DFT results

## Zn3BeS4 in I-42m, no. 121
r2SCAN results
Raman shift of the strongest line: 309 1/cm
percent area of the most intense Raman band: 23
absolute Raman efficiency of the dominant peak: 56 ×10⁻⁹ per cm per sr
differential Raman cross section per unit volume summed over all lines: 250 ×10⁻⁹ per cm per sr
average high-frequency dielectric constant ε_∞: 5.33